Crystal & Symmetry & Method & Result \\
\hline
cubic Ga4SbAs3 & P-43m, cubic & CHGNet 0.3.0 (machine-learned potential) & unit-cell volume 202.7 Å³; number of formula units Z 1 \\
orthorhombic palladium diantimonide & Pnnm, orthorhombic & PET-OMAD-S (machine-learned potential) & volume of the unit cell 140.3 Å³; number of formula units Z 2; volume per atom 23.38 Å³ \\
Pr6Zn5 & Immm & r²SCAN & volume of the unit cell 595.8 Å³; number of formula units Z 2 \\
chalcopyrite copper gallium sulfide & I-42d, tetragonal & LDA & unit-cell volume 283.5 Å³; number of formula units Z 4 \\